First-principles data

| compound | symmetry | method | result |
|---|---|---|---|
| TaMo | R3̄m | MACE-MPA-0 (machine-learned potential) | unit cell volume (hexagonal axes) 102.6 Å³; number of atoms in the cell 6 |
| PbS | Cmcm | HSE06+D3 | unit cell volume 196.8 Å³; number of formula units Z 4; volume per atom 24.60 Å³ |
| Hf₂MoSe₃Te₃ | P3m1 | DFT (LDA) | unit cell volume (Z = 1) 216.9 Å³; volume per atom 24.10 Å³ |
| MnAg3S4 | I-42m | DFT-PBEsol | unit cell volume (Z = 2) 329.5 Å³; volume per atom 20.59 Å³ |